Computed values

crystal & symmetry & method & result \\
\hline
K$_4$Nb$_2$S$_{11}$ & Pca2$_1$ & vdW-DF-cx & cell volume V 1735 Å³; number of formula units Z 4 \\
MgCu$_2$In$_2$ & P$\bar{3}$m1 & r2SCAN & unit-cell volume 91.25 Å³; number of formula units Z 1 \\
RbMg$_4$PAs$_2$ & P4/mmm & MACE-MPA-0 (machine-learned potential) & unit-cell volume (Z = 1) 203.9 Å³ \\
Sr2RuNiSi2 & P-4m2 & HSE12s & conventional cell volume 143.0 Å³; number of atoms in the cell 6 \\
AgCdSb & F$\bar{4}$3m & MACE-MPA-0 (machine-learned potential) & volume of the unit cell 297.6 Å³; number of atoms in the cell 12 \\
AgHg$_2$Ga & R3m & SOGGA & unit cell volume (hexagonal axes, 12 atoms) 231.7 Å³ \\
Al & Fm$\bar{3}$m & SCAN & unit cell volume (4 atoms) 64.52 Å³ \\
Mo3ReS4Te4 & Pm & PBE+D3(BJ) & unit-cell volume 244.4 Å³; number of atoms in the cell 12 \\
Si4Ge3C & P-43m & PET-MAD-S 1.6 (machine-learned potential) & cell volume 143.8 Å³; number of atoms in the cell 8; volume per atom 17.98 Å³ \\
GaIn$_2$BP$_4$ & Pm & HSE06 & unit cell volume 161.3 Å³; number of atoms in the cell 8 \\
Co2Cu2In2BiSb & P1 & SevenNet-l3i5 (machine-learned potential) & cell volume (Z = 1) 142.6 Å³ \\
SrSn2As2 & R-3m & revPBE+D3(BJ) & conventional cell volume (hexagonal axes, Z = 3) 401.6 Å³ \\
AuBSe2 & I-42d & PET-OMat-S (machine-learned potential) & volume of the conventional unit cell (Z = 4) 310.5 Å³ \\
Tl$_8$Al$_4$Si$_2$Te$_3$S$_{11}$ & P1 & r2SCAN+rVV10 & conventional cell volume 770.3 Å³; number of formula units Z 1 \\
AgAu$_2$TeSe$_3$Br & Cm & PBEsol & unit cell volume (Z = 2) 417.7 Å³ \\
Ti3Rh2Pt & P4/mmm & r2SCAN & volume of the conventional unit cell 90.00 Å³; number of formula units Z 1 \\